With r2SCAN+U, we obtain for CrSnO(BO3) (Pnma) (at 600 K) a phonon frequency at 50% of cumulative κ_lat (grain size 100 nm) of 68 cm⁻¹ and a phonon frequency at 90% of cumulative κ_lat (grain size 100 nm) of 232 cm⁻¹.
Calculations on orthorhombic Ir1 Ta1 (Pmma, orthorhombic) with r2SCAN meta-GGA yield a modulus of elasticity in shear of 95 GPa and a modulus of elasticity of 256 GPa.
Calculations on a (01-11)-oriented surface of trigonal Ac1 Ag1 As1 Bi1 Mg1 (P3m1, trigonal) with r2SCAN+rVV10 (remark: may be polar) yield a specific surface energy of 0.62 J/m^2.
With r2SCAN+U, we obtain for cubic Ba2 Co1 Np1 O6 (Fm-3m, cubic) a magnitude of ms(Co) with SOC of 2.57 μB, a magnitude of ms(Np) with SOC of 1.07 μB and a net spin moment with SOC of 3.94 μB per formula unit.